{"compound": "SrGa₄O₇", "space_group": "C2/c", "method": "DFT-r2SCAN", "E_f [eV/atom]": -2.30}